First-principles data

r2SCAN run on rhombohedral Sr2CaGa2 (space group R-3m) finished: states at the Fermi level per eV per atom of its element (Sr 4d) = 0.55, states at the Fermi level per eV per atom of its element (Ca 3d) = 0.28, states at the Fermi level per eV per atom of its element (Ga 4s) = 0.014, states at the Fermi level per eV per atom of its element (Ga 4p) = 0.45
r2SCAN run on hexagonal Sc3Ru3As2P (space group P-62m) finished: states at the Fermi level per eV per atom of its element (Sc 3d) = 0.34, states at the Fermi level per eV per atom of its element (Ru 4d) = 0.39, states at the Fermi level per eV per atom of its element (As 4s) = 0.007, states at the Fermi level per eV per atom of its element (As 4p) = 0.041, states at the Fermi level per eV per atom of its element (P 3p) = 0.16
r2SCAN run on orthorhombic CaZn10Ga2 (space group Fmmm) finished: states at the Fermi level per eV per atom of its element (Ca 3d) = 0.35, states at the Fermi level per eV per atom of its element (Zn 3d) = 0.007, states at the Fermi level per eV per atom of its element (Ga 4s) = 0.072, states at the Fermi level per eV per atom of its element (Ga 4p) = 0.25
r2SCAN run on Gd3AlO (space group Pm-3m) finished: states at the Fermi level per eV per atom of its element (Gd 5d) = 0.47, states at the Fermi level per eV per atom of its element (Gd 4f) = 0.045, states at the Fermi level per eV per atom of its element (Al 3p) = 0.090, states at the Fermi level per eV per atom of its element (O 2p) = 0.049
r2SCAN run on orthorhombic BaIrAl2 (space group Cmcm) finished: states at the Fermi level per eV per atom of its element (Ba 5d) = 0.35, states at the Fermi level per eV per atom of its element (Ir 5d) = 0.31, states at the Fermi level per eV per atom of its element (Al 3p) = 0.37
r2SCAN run on Mg6RhPd5 (space group Cmmm) finished: states at the Fermi level per eV per atom of its element (Rh 4d) = 0.26, states at the Fermi level per eV per atom of its element (Pd 4d) = 0.17
r2SCAN run on cubic CuAl2S4 (space group Fd-3m) finished: states at the Fermi level per eV per atom of its element (Cu 3d) = 1.08, states at the Fermi level per eV per atom of its element (Al 3p) = 0.030, states at the Fermi level per eV per atom of its element (S 3p) = 0.60
r2SCAN run on tetragonal Ag2Au9Ga (space group P4/mmm) finished: states at the Fermi level per eV per atom of its element (Ag 4d) = 0.034, states at the Fermi level per eV per atom of its element (Au 5d) = 0.099, states at the Fermi level per eV per atom of its element (Ga 4s) = 0.16, states at the Fermi level per eV per atom of its element (Ga 4p) = 0.45
r2SCAN run on rhombohedral Y3Ni7Zn2 (space group R-3m) finished: states at the Fermi level per eV per atom of its element (Y 4d) = 0.42, states at the Fermi level per eV per atom of its element (Ni 3d) = 0.45, states at the Fermi level per eV per atom of its element (Zn 3d) = 0.012
r2SCAN run on monoclinic TaNb5Ru4 (space group C2/m) finished: states at the Fermi level per eV per atom of its element (Ta 5d) = 0.57, states at the Fermi level per eV per atom of its element (Nb 4d) = 0.74, states at the Fermi level per eV per atom of its element (Ru 4d) = 0.56
r2SCAN run on MnP-type ZrTe finished: states at the Fermi level per eV per atom of its element (Zr 4d) = 0.65, states at the Fermi level per eV per atom of its element (Te 5s) = 0.008, states at the Fermi level per eV per atom of its element (Te 5p) = 0.049
r2SCAN run on tetragonal GaHfSe (space group P4/nmm) finished: states at the Fermi level per eV per atom of its element (Ga 4s) = 0.025, states at the Fermi level per eV per atom of its element (Ga 4p) = 0.40, states at the Fermi level per eV per atom of its element (Hf 5d) = 0.66, states at the Fermi level per eV per atom of its element (Se 4p) = 0.12
r2SCAN run on tetragonal Ca2Ni7GaP3 (space group I-4m2) finished: states at the Fermi level per eV per atom of its element (Ca 3d) = 0.15, states at the Fermi level per eV per atom of its element (Ni 3d) = 0.60, states at the Fermi level per eV per atom of its element (Ga 4s) = 0.027, states at the Fermi level per eV per atom of its element (Ga 4p) = 0.24, states at the Fermi level per eV per atom of its element (P 3p) = 0.31
r2SCAN run on hexagonal ErCuSi (space group P63/mmc) finished: states at the Fermi level per eV per atom of its element (Er 5d) = 0.66, states at the Fermi level per eV per atom of its element (Cu 3d) = 0.078, states at the Fermi level per eV per atom of its element (Si 3p) = 0.16
r2SCAN run on LaZn2Sn2 (space group I4/mmm) finished: states at the Fermi level per eV per atom of its element (La 5d) = 0.80, states at the Fermi level per eV per atom of its element (La 4f) = 0.18, states at the Fermi level per eV per atom of its element (Zn 3d) = 0.012, states at the Fermi level per eV per atom of its element (Sn 5s) = 0.070, states at the Fermi level per eV per atom of its element (Sn 5p) = 0.39
r2SCAN run on monoclinic La3Pt2Sn4 (space group C2/m) finished: states at the Fermi level per eV per atom of its element (La 5d) = 0.89, states at the Fermi level per eV per atom of its element (La 4f) = 0.089, states at the Fermi level per eV per atom of its element (Pt 5d) = 0.29, states at the Fermi level per eV per atom of its element (Sn 5s) = 0.035, states at the Fermi level per eV per atom of its element (Sn 5p) = 0.33
r2SCAN run on HfZrGe (space group P-62m) finished: states at the Fermi level per eV per atom of its element (Hf 5d) = 0.52, states at the Fermi level per eV per atom of its element (Zr 4d) = 0.59, states at the Fermi level per eV per atom of its element (Ge 4s) = 0.010, states at the Fermi level per eV per atom of its element (Ge 4p) = 0.091
r2SCAN run on YScCu2 (space group Amm2) finished: states at the Fermi level per eV per atom of its element (Y 4d) = 1.15, states at the Fermi level per eV per atom of its element (Sc 3d) = 1.21, states at the Fermi level per eV per atom of its element (Cu 3d) = 0.072
r2SCAN run on orthorhombic TaCuGa (space group Amm2) finished: states at the Fermi level per eV per atom of its element (Ta 5d) = 0.67, states at the Fermi level per eV per atom of its element (Cu 3d) = 0.13, states at the Fermi level per eV per atom of its element (Ga 4s) = 0.019, states at the Fermi level per eV per atom of its element (Ga 4p) = 0.096
r2SCAN run on cubic CuAgSb (space group F-43m) finished: states at the Fermi level per eV per atom of its element (Cu 3d) = 0.11, states at the Fermi level per eV per atom of its element (Ag 4d) = 0.084, states at the Fermi level per eV per atom of its element (Sb 5s) = 0.024, states at the Fermi level per eV per atom of its element (Sb 5p) = 0.63
r2SCAN run on rhombohedral Ba2Mg2Al15 (space group R-3m) finished: states at the Fermi level per eV per atom of its element (Ba 5d) = 0.37, states at the Fermi level per eV per atom of its element (Al 3p) = 0.27
r²SCAN+rVV10 run on rhombohedral BaSrZnAl (space group R3m) finished: states at the Fermi level per eV per atom of its element (Ba 5d) = 0.73, states at the Fermi level per eV per atom of its element (Sr 4d) = 0.43, states at the Fermi level per eV per atom of its element (Zn 3d) = 0.011, states at the Fermi level per eV per atom of its element (Al 3p) = 0.69
r²SCAN+rVV10 run on rhombohedral MgSn3Se4 (space group R-3m) finished: states at the Fermi level per eV per atom of its element (Sn 5s) = 0.001, states at the Fermi level per eV per atom of its element (Sn 5p) = 0.024, states at the Fermi level per eV per atom of its element (Se 4p) = 0.004
r2SCAN run on monoclinic Nb2W3Mo6 (space group C2/m) finished: states at the Fermi level per eV per atom of its element (Nb 4d) = 0.41, states at the Fermi level per eV per atom of its element (W 5d) = 0.37, states at the Fermi level per eV per atom of its element (Mo 4d) = 0.41